At the DFT-r2SCAN level, NaMgBr2Cl [Cmcm] shows a conduction-band effective mass of 0.33 m_0.
According to DFT-r2SCAN, the (12-1) CaTb3Mn4O12 surface [Pm] has a surface energy of 1.2 J m-2.